Calculations on ordered In0.5Ga0.5Te (P4/mmm) with r²SCAN+rVV10 (remark: doubtful) yield a DOS near E_F (about ±0.2 eV) of 0.433 states/eV per atom and an average Fermi velocity of 8.040 10⁵ m/s.
With r2SCAN, we obtain for Cs2EuF6 (I4/mmm) a K_0 of 14 GPa.
Experimentally, ZrC (Fm-3m) at ambient pressure has a zone-centre TO phonon of 13 THz (zone-centre optical mode, TO and LO not distinguished). Calculations on rock-salt ZrC (Fm-3m) (at 6 GPa) with MACE-MPA-0 (machine-learned potential) (remark: without LO-TO splitting) yield a highest optical phonon frequency at Γ of 378 cm-1.
With r²SCAN+D4, we obtain for ClH2O (Cm) a density ρ of 1.29 g/cm3 and an energy above the convex hull of competing phases of 65 meV per atom.